Calculated properties

DFT (r2SCAN) predicts that orthorhombic CuTb2KS4 (Cmcm) (remark: without LO-TO splitting) has a highest-frequency Γ mode without LO–TO splitting of 331 cm-1.
r2SCAN+rVV10 predicts that monoclinic Sc2LiBr6 (C2/c) has a main component V_zz of the EFG tensor at Li of 0.048 ×10²¹ V/m², a quadrupole asymmetry parameter for lithium of 0.02, a Li NQCC (absolute value) of 0.046 MHz, a maximum lithium nuclear quadrupole resonance (NQR) frequency of 0.023 MHz, a main component V_zz of the EFG tensor at Sc of 2.37 ×10²¹ V/m² and a quadrupole asymmetry parameter for scandium of 0.69.
DFT (r2SCAN) predicts that α-PbO2 (Pbcn) has a formation energy per atom of -0.96 eV per atom. In experiments on it, the formation enthalpy is -265.8 kJ/mol (α, 298 K).
r2SCAN+rVV10 shifted to the HSE06 gap gives PbCe2Cl2 (P-3m1) a n(E ⊥ c) at 589 nm of 2.09 and a n (E ∥ c, λ = 589 nm) of 3.34.
DFT (r2SCAN) gives tetragonal Sn3GaPt12 (P4/mmm) an average QTAIM atomic volume of Pt of 17.0 Å3, an average QTAIM atomic volume of Ga of 10.4 Å3 and an average QTAIM atomic volume of Sn of 13.4 Å3.
r2SCAN+rVV10 with HSE06 band edges gives the point defect Cu_Ta in tetragonal TaCu2AgSe4 (P-42m) a (3-/2-) thermodynamic transition level above the valence band edge of 2.26 eV and a (3-/2-) thermodynamic transition level below the conduction band edge of 0.05 eV.
DFT (r2SCAN) gives orthorhombic GaMgCa (Pnma) an imaginary part of the interband dielectric function at 3 eV of 9.4 and an imaginary part of the interband dielectric function at 5 eV of 4.6.
r2SCAN+rVV10 predicts that monoclinic InHgTlCl4 (C2/m) has a nearest-neighbour bond length d(In–Cl) of 2.37 angstrom, a nearest-neighbour bond length d(Hg–Cl) of 3.21 angstrom and a nearest-neighbour bond length d(Tl–Cl) of 3.25 angstrom.
r2SCAN+rVV10 gives monoclinic Zn3SeS2 (Cc) a volumetric mass density of 4.62 g/cm3, a formation energy ΔE_cp relative to the most competing phases of 6 meV/atom and an atomisation energy per atom of 3.22 eV per atom.
DFT (r2SCAN) gives monoclinic Sn2Cu2La (P2_1/m) a computed band gap of 0.00 eV.
r2SCAN+U+rVV10 predicts that RbCuCl3 (C2/c) has a Curie–Weiss θ of 0.20 K. Experimentally, RbCuCl3 (γ, C2) has a Curie-Weiss temperature of -9 K (in the basal plane).
DFT (r2SCAN) gives MnAuBi4 (P21/c) a B_0 of 57 GPa.
DFT (r2SCAN) gives the (1 1 0) surface plane of monoclinic ordered Ta0.5Nb0.5O2 (C2/m) (O termination above O and Ta, from the bulk band edges) a surface electron affinity of 3.38 eV.
r2SCAN with HSE06 band edges predicts that the point defect Zn_Ba in monoclinic BaZn2As2O8 (P2_1/c) has a (0/+) thermodynamic transition level above the valence band edge of 1.29 eV, a (0/+) thermodynamic transition level below the conduction band edge of 3.90 eV and a (-/0) thermodynamic transition level above the valence band edge of 4.74 eV.
DFT (r2SCAN) predicts that hexagonal Ti4Sc2Ba6O17 (P6_3/mmc) has a nearest-neighbour bond length d(Ti–O) of 1.76 angstrom, a nearest-neighbour bond length d(Sc–O) of 2.09 angstrom and a nearest-neighbour bond length d(Ba–O) of 2.54 angstrom.
N12 gives monoclinic Ba2CN2Cl2 (C2/m) a Voigt–Reuss–Hill shear modulus of 13.51 GPa, an E_Hill of 36.25 GPa, a ν (Hill average) of 0.342, a polycrystalline longitudinal elastic wave velocity v_l of 3.870 km s⁻¹ and a polycrystalline shear wave velocity of 1.898 km s⁻¹.
DFT (r2SCAN) predicts that monoclinic CrAg3F7 (Cm) has a D(E) averaged from about 0.4 eV below to about 0.4 eV above E_F of 0.429 states/eV per atom, a spin polarisation near the Fermi level of 75.00 % and a largest atomic spin magnetic moment of 2.428 μB.
r2SCAN+U predicts that monoclinic Li3MnP2O8 (C2/c) has an absolute difference between majority- and minority-spin VBM energies of 0.63 eV and a conduction band edge splitting ΔE_c between spin channels of 1.79 eV.
DFT (r2SCAN) gives cubic AlIrMnTa (F-43m) (temperature: 600 K) a median MFP of heat-carrying phonons of 52 nm, a median velocity of the phonons responsible for heat conduction of 2.9 km s⁻¹ and a median τ_ph (heat carriers) of 16 ps.
PET-OMat-S (machine-learned potential) predicts that orthorhombic ordered Ga0.6Al0.4As0.8Sb0.2 (Imm2) has a formation energy per atom of -0.32 eV per atom.
r2SCAN+rVV10 shifted to the HSE06 gap predicts that monoclinic Tl3Rb2CsBr6 (C2/m) has a n(0) of 1.86, a clamped-ion dielectric permittivity ε(∞) of 3.47, a refractive index at 589 nm of 1.92, an optical birefringence (λ → ∞) of 0.015, a double refraction for 589 nm light of 0.017 and an Abbe number V_d of 22.
SCAN+rVV10 gives the (001) surface of PdAg2 (I4/mmm) (11.8 Å film) a D(E) averaged from about 0.2 eV below to about 0.2 eV above E_F of 0.353 states/eV per atom.
PBE0 gives Ge_La–Si_La in hexagonal La2O3 a (0/2+) thermodynamic transition level above the valence band edge of 3.39 eV and a (2-/0) thermodynamic transition level above the valence band edge of 4.89 eV.
DFT (r2SCAN) predicts that monoclinic ordered Ba0.5Ca0.5HPO4 (P2_1/c) has a hull distance of 0.0 meV/atom, an atomisation energy per atom of 5.34 eV per atom and a volumetric mass density of 3.65 g/cm3.
DFT (r2SCAN) predicts that ScHf3Zr4N8 (R-3m) has a bare conduction-electron plasma energy E_p of 6.99 eV, a lowest of the three principal unscreened plasma energies of 6.28 eV, a lowest plasmon excitation energy of 3.10 eV, a transparency bandwidth above the plasmon resonance of 0.08 eV, a localized surface plasmon resonance quality factor −ε_1/ε_2 at 633 nm of 6.6 and an absorptance averaged over the solar spectrum in the opaque limit of 14 %.
DFT (r2SCAN) gives triclinic C20H15ClN2O (P-1) a band gap E_g neglecting spin-orbit coupling (r2SCAN) of 1.84 eV.
r2SCAN+rVV10 gives orthorhombic AuSbSe (Pmn2_1) a real part of the dielectric constant at a wavelength of 633 nm of 3.7 and an imaginary relative permittivity (2nk) at 633 nm of 18.
DFT (r2SCAN) predicts that ScVC2 (P63/mmc) has an ω_p of 4.52 eV, an rms electron group velocity at E_F of 4.98 ×10⁵ m/s, a bulk resistivity × electron mean free path of 12.6 ×10⁻¹⁶ Ω m², a minimum plasma frequency of 3.68 eV, an ω_p,max of 4.88 eV and a product of bulk resistivity and mean free path (ρ_0λ) along the optimal axis of 10.5 ×10⁻¹⁶ Ω m².
DFT (r2SCAN) gives cubic RhRuSc2 (Fm-3m) a real part of the dielectric constant at a wavelength of 633 nm of -3.0 and an imaginary relative permittivity (2nk) at 633 nm of 11.
hybrid DFT (HSE06) predicts that N_O–N_O in C-type Sc2O3 (remark: the host may rearrange around N_O–N_O(+4)) has a pairing energy (positive means attraction) for N_O•• + N_O•• -> (N_O-N_O)•••• of 2.71 eV.
HSE03 predicts that rhombohedral AcCsSeTe (R3m) has a computed band gap of 2.51 eV.
DD-r2SCANH with spin-orbit coupling predicts that BaCaMgWN4 (I-4) has a computed band gap of 4.35 eV.